First-principles data

When Nb₂Cu₃O₈ (P-1, triclinic) (compare: mixture) is calculated with BEEF-vdW against the same mixture relaxed again, the energy in BEEF-vdW above the mixture of its competing phases is 50 meV per atom.